When NdGaO3 (space group Pnma) is calculated with PBE, the unit-cell volume is 239.8 Å³, the number of atoms in the cell is 20 and the volume per atom is 11.99 Å³. When Fe2MnNiGe8 (space group Immm) is calculated with SevenNet-l3i5 (machine-learned potential), the unit cell volume (24 atoms) is 416.4 Å³. We ran PBEsol on ZrNi2Si2 (space group I4/mmm) and found that its unit cell volume is 134.3 Å³ and its number of atoms in the cell is 10. When Ca3Ag2Ge (space group P4/mmm) is calculated with AM05, the unit cell volume (Z = 1) is 142.0 Å³ and the volume per atom is 23.67 Å³. We ran WC on Pd and found that its cell volume V is 58.51 Å³ and its number of atoms in the cell is 4. When ordered ZnSe0.8Te0.2 (space group R3m) is calculated with HSE06, the unit cell volume (hexagonal axes, 30 atoms) is 728.7 Å³. When NiMnS4 (space group Imma) is calculated with r²SCAN, the volume of the unit cell (Z = 4) is 428.9 Å³. When Mg4TiSiO8 (space group F-43m) is calculated with PET-OMat-S (machine-learned potential), the cell volume V (Z = 4) is 575.8 Å³ and the volume per atom is 10.28 Å³. We ran r2SCAN+rVV10 on C10H18AuClCuN4O4 (space group C222_1) and found that its unit cell volume (Z = 4) is 1548 Å³. When WAu5 (space group Cmmm) is calculated with HISS, the unit cell volume is 204.5 Å³, the number of atoms in the cell is 12 and the volume per atom is 17.04 Å³. When SrLa12Sn2TcO24 (space group P-1) is calculated with r²SCAN, the unit-cell volume (40 atoms) is 690.0 Å³. We ran r²SCAN on ScNiIn (space group Pmma) and found that its unit cell volume (Z = 6) is 319.7 Å³ and its volume per atom is 17.76 Å³. We ran HSE06+D3 on W4(AsN2)(N3)23 (space group P1) and found that its volume of the unit cell is 1152 Å³, its number of atoms in the cell is 76 and its volume per atom is 15.16 Å³. We ran PBEsol on PdNi3 (space group Fm-3m) and found that its unit cell volume (16 atoms) is 186.9 Å³ and its volume per atom is 11.68 Å³. We ran N12-SX on Na2PbSnCl6 (space group R3) and found that its unit cell volume (hexagonal axes) is 878.1 Å³, its number of formula units Z is 3 and its volume per atom is 29.27 Å³. We ran PET-MAD-S 1.6 (machine-learned potential) on BaMg6Al2 (space group P4/mmm) and found that its unit cell volume (Z = 1) is 226.7 Å³. When NbCoP (space group P-62m) is calculated with MACE-MPA-0 (machine-learned potential), the unit cell volume (Z = 3) is 115.0 Å³ and the volume per atom is 12.78 Å³. We ran r2SCAN+U+rVV10 on Cs2MgMnBr6 (space group R-3m) and found that its cell volume V (hexagonal axes, 60 atoms) is 1886 Å³. When BaCrF6 (space group C2/m) is calculated with r2SCAN+U, the cell volume is 222.6 Å³, the number of atoms in the cell is 16 and the volume per atom is 13.91 Å³. When BaZnSb2O5 (space group P4mm) is calculated with r²SCAN, the unit cell volume (Z = 1) is 144.8 Å³. When MgZr3Ir2NiZn2 (space group Amm2) is calculated with PBEsol, the cell volume V is 300.2 Å³ and the number of atoms in the cell is 18. When AlB3N3P (space group P3m1) is calculated with PBE+D3(BJ), the unit-cell volume is 85.01 Å³ and the number of formula units Z is 1. We ran PBE on Zr3Pt3In2Te (space group Imm2) and found that its unit-cell volume (Z = 2) is 399.2 Å³. We ran HISS on In2SnSe5 (space group P1) and found that its unit-cell volume is 268.4 Å³, its number of formula units Z is 1 and its volume per atom is 33.55 Å³. When BaZn9Al4 (space group I4/mcm) is calculated with r²SCAN, the unit-cell volume is 953.1 Å³, the number of atoms in the cell is 56 and the volume per atom is 17.02 Å³. When BaSrCa2P2O (space group I4mm) is calculated with HISS, the volume of the unit cell (14 atoms) is 342.8 Å³. We ran mBEEF on Mg4BiSbAs2O12 (space group Amm2) and found that its conventional cell volume (40 atoms) is 526.9 Å³. We ran Stillinger-Weber (force field) on CdZn2S2Se (space group P3m1) and found that its cell volume V is 133.4 Å³ and its number of formula units Z is 1. We ran PBEsol on Ge7S5SeTe (space group R3m) and found that its unit-cell volume (hexagonal axes) is 865.8 Å³, its number of formula units Z is 3 and its volume per atom is 20.61 Å³. When argutite (GeO2) is calculated with LDA, the cell volume is 55.11 Å³, the number of formula units Z is 2 and the volume per atom is 9.185 Å³. When CrF3 (space group R-3c) is calculated with HSE06, the unit cell volume (hexagonal axes, 24 atoms) is 299.0 Å³ and the volume per atom is 12.46 Å³. When MnCl3 (space group P3_212) is calculated with r2SCAN+rVV10 (remark: not the ground state; doubtful: the cells may differ in a second way, such as a distortion that only some of them made, so their differences needn't come from the stated change), the conventional cell volume (24 atoms) is 551.7 Å³.